{"compound": "K5AuP2", "space_group": "#194", "system": "holes", "method": "HSE06 + spin-orbit coupling", "S (600 K, doping 1e+18 cm⁻³) [μV/K]": 789, "S (600 K, doping 1e+19 cm⁻³) [μV/K]": 591, "S (600 K, doping 1e+20 cm⁻³) [μV/K]": 392, "S (600 K, doping 1e+21 cm⁻³) [μV/K]": 190}
{"compound": "yttrium sesquisulfide", "space_group": "#62", "system": "holes", "method": "r2SCAN + spin-orbit coupling", "remark": "The undoped crystal's own electrons and holes change the coefficient by 10 μV/K or more up to 10¹⁸ per cm³ at 900 K, and the second set's often at heavier doping and lower temperature too. Those values hang on the gap, and on giving electrons and holes the same relaxation time. r2SCAN usually makes a gap too narrow. HSE06 gives these bands a gap of 1.44 eV", "S (600 K, doping 1e+18 cm⁻³) [μV/K]": 597, "S (600 K, doping 1e+19 cm⁻³) [μV/K]": 400, "S (600 K, doping 1e+20 cm⁻³) [μV/K]": 217, "S (600 K, doping 1e+21 cm⁻³) [μV/K]": 69}
{"compound": "Bi2GeO5", "space_group": "#15", "system": "electrons", "method": "HSE06 + spin-orbit coupling", "S (600 K, doping 1e+18 cm⁻³) [μV/K]": -639, "S (600 K, doping 1e+19 cm⁻³) [μV/K]": -441, "S (600 K, doping 1e+20 cm⁻³) [μV/K]": -246, "S (600 K, doping 1e+21 cm⁻³) [μV/K]": -66}
{"compound": "BaSrCaMgSi2O8", "space_group": "#156", "system": "holes", "method": "HSE06 + spin-orbit coupling", "S (600 K, doping 1e+18 cm⁻³) [μV/K]": 836, "S (600 K, doping 1e+19 cm⁻³) [μV/K]": 637, "S (600 K, doping 1e+20 cm⁻³) [μV/K]": 439, "S (600 K, doping 1e+21 cm⁻³) [μV/K]": 241}
{"compound": "TiS5", "space_group": "#63", "system": "holes", "method": "r2SCAN + spin-orbit coupling", "remark": "The undoped crystal's own electrons and holes change the coefficient by 10 μV/K or more up to 10¹⁹ per cm³ at 300 K, up to 10¹⁹ at 600 K and up to 10²⁰ at 900 K, and the second set's often at heavier doping and lower temperature too. Those values, of which some even have their sign reversed, hang on the gap, and on giving electrons and holes the same relaxation time. r2SCAN usually makes a gap too narrow. HSE06 gives these bands a gap of 0.06 eV", "S (600 K, doping 1e+18 cm⁻³) [μV/K]": -9, "S (600 K, doping 1e+19 cm⁻³) [μV/K]": 29, "S (600 K, doping 1e+20 cm⁻³) [μV/K]": 75}
{"compound": "ordered Hf0.5Ti0.5O2", "space_group": "#2", "system": "holes", "method": "HSE06 + spin-orbit coupling", "S (600 K, doping 1e+18 cm⁻³) [μV/K]": 787, "S (600 K, doping 1e+19 cm⁻³) [μV/K]": 589, "S (600 K, doping 1e+20 cm⁻³) [μV/K]": 393, "S (600 K, doping 1e+21 cm⁻³) [μV/K]": 213}
{"compound": "maldonite (Au2Bi)", "system": "holes", "method": "r2SCAN + spin-orbit coupling", "remark": "The undoped crystal's own electrons and holes change the coefficient by 10 μV/K or more up to 10²¹ per cm³ at 300 K, up to 10²¹ at 600 K and up to 10²¹ at 900 K, and the second set's often at heavier doping and lower temperature too. Those values, of which some even have their sign reversed, hang on the overlap, and on giving electrons and holes the same relaxation time. r2SCAN can close a real gap", "S (600 K, doping 1e+18 cm⁻³) [μV/K]": -1, "S (600 K, doping 1e+19 cm⁻³) [μV/K]": -1, "S (600 K, doping 1e+20 cm⁻³) [μV/K]": -1, "S (600 K, doping 1e+21 cm⁻³) [μV/K]": 0}
{"compound": "AgIn(SO4)2", "space_group": "#12", "system": "holes", "method": "r2SCAN + spin-orbit coupling", "remark": "The holes are so heavy that they may hop rather than move in bands, which the calculation assumes", "S (600 K, doping 1e+18 cm⁻³) [μV/K]": 811, "S (600 K, doping 1e+19 cm⁻³) [μV/K]": 613, "S (600 K, doping 1e+20 cm⁻³) [μV/K]": 414, "S (600 K, doping 1e+21 cm⁻³) [μV/K]": 211}
{"compound": "Ga2GeO5", "space_group": "#58", "system": "electrons", "method": "HSE06 + spin-orbit coupling", "S (600 K, doping 1e+18 cm⁻³) [μV/K]": -438, "S (600 K, doping 1e+19 cm⁻³) [μV/K]": -245, "S (600 K, doping 1e+20 cm⁻³) [μV/K]": -88}
{"compound": "TlNbOBr4", "space_group": "C2", "system": "electrons", "method": "HSE06 + spin-orbit coupling", "S (600 K, doping 1e+18 cm⁻³) [μV/K]": -637, "S (600 K, doping 1e+19 cm⁻³) [μV/K]": -439, "S (600 K, doping 1e+20 cm⁻³) [μV/K]": -241, "S (600 K, doping 1e+21 cm⁻³) [μV/K]": -59}
{"compound": "titanium diphosphide", "space_group": "#62", "system": "holes", "method": "r2SCAN + spin-orbit coupling", "remark": "The undoped crystal's own electrons and holes change the coefficient by 10 μV/K or more up to 10²¹ per cm³ at 300 K, up to 10²¹ at 600 K and up to 10²¹ at 900 K, and the second set's often at heavier doping and lower temperature too. Those values, of which some even have their sign reversed, hang on the overlap, and on giving electrons and holes the same relaxation time. r2SCAN can close a real gap", "S (600 K, doping 1e+18 cm⁻³) [μV/K]": -20, "S (600 K, doping 1e+19 cm⁻³) [μV/K]": -20, "S (600 K, doping 1e+20 cm⁻³) [μV/K]": -18}
{"compound": "La2BiInO7", "space_group": "#74", "system": "electrons", "method": "r2SCAN + spin-orbit coupling", "S (600 K, doping 1e+18 cm⁻³) [μV/K]": -482, "S (600 K, doping 1e+19 cm⁻³) [μV/K]": -287, "S (600 K, doping 1e+20 cm⁻³) [μV/K]": -119}
{"compound": "zirconium(IV) molybdate", "space_group": "#31", "system": "holes", "method": "HSE06 + spin-orbit coupling", "S (600 K, doping 1e+18 cm⁻³) [μV/K]": 779, "S (600 K, doping 1e+19 cm⁻³) [μV/K]": 581, "S (600 K, doping 1e+20 cm⁻³) [μV/K]": 382, "S (600 K, doping 1e+21 cm⁻³) [μV/K]": 187}
{"compound": "MgZn2P2", "space_group": "#164", "system": "holes", "method": "r2SCAN + spin-orbit coupling", "remark": "The undoped crystal's own electrons and holes change the coefficient by 10 μV/K or more up to 10¹⁸ per cm³ at 900 K, and the second set's often at heavier doping and lower temperature too. Those values hang on the gap, and on giving electrons and holes the same relaxation time. r2SCAN usually makes a gap too narrow. HSE06 gives these bands a gap of 1.22 eV", "S (600 K, doping 1e+18 cm⁻³) [μV/K]": 644, "S (600 K, doping 1e+19 cm⁻³) [μV/K]": 447, "S (600 K, doping 1e+20 cm⁻³) [μV/K]": 254, "S (600 K, doping 1e+21 cm⁻³) [μV/K]": 90}
{"compound": "ilmenite-type zinc metagermanate", "space_group": "#148", "system": "holes", "method": "HSE06 + spin-orbit coupling", "S (600 K, doping 1e+18 cm⁻³) [μV/K]": 874, "S (600 K, doping 1e+19 cm⁻³) [μV/K]": 675, "S (600 K, doping 1e+20 cm⁻³) [μV/K]": 477, "S (600 K, doping 1e+21 cm⁻³) [μV/K]": 281}
{"compound": "Ba3Si6O9N4", "space_group": "#143", "system": "holes", "method": "r2SCAN + spin-orbit coupling", "remark": "The holes are so heavy that they may hop rather than move in bands, which the calculation assumes", "S (600 K, doping 1e+18 cm⁻³) [μV/K]": 784, "S (600 K, doping 1e+19 cm⁻³) [μV/K]": 585, "S (600 K, doping 1e+20 cm⁻³) [μV/K]": 386, "S (600 K, doping 1e+21 cm⁻³) [μV/K]": 183}